{"formula": "Na2BaNb4O8", "sg": "P6_3/mmc, hexagonal", "xc": "r2SCAN+rVV10", "cell volume (Z = 2) [Å³]": 387.0}
{"formula": "Co3BO6", "sg": "P2_1, monoclinic", "xc": "r2SCAN+U", "cell volume (20 atoms) [Å³]": 172.6}
{"formula": "zincblende SnGe", "xc": "MACE-MPA-0 (machine-learned potential)", "cell volume [Å³]": 227.8, "number of formula units Z": 4}
{"formula": "Mo3CrN4", "sg": "P-6m2, hexagonal", "xc": "SevenNet-l3i5 (machine-learned potential)", "cell volume [Å³]": 78.71, "number of formula units Z": 1}
{"formula": "In2AlGaP3As", "sg": "Cm, monoclinic", "xc": "DFT (PBE)", "cell volume [Å³]": 387.0, "number of formula units Z": 2, "volume per atom [Å³]": 24.19}
{"formula": "Mg2BN2Br", "sg": "C2/c, monoclinic", "xc": "r2SCAN meta-GGA", "cell volume (24 atoms) [Å³]": 369.1}
{"formula": "Ca2Ni4AgP3", "sg": "P-4m2", "xc": "r2SCAN meta-GGA", "cell volume [Å³]": 150.2, "number of formula units Z": 1, "volume per atom [Å³]": 15.02}
{"formula": "La2Pd5Cu5", "sg": "Pmmm, orthorhombic", "xc": "r2SCAN meta-GGA", "cell volume [Å³]": 202.6, "number of formula units Z": 1}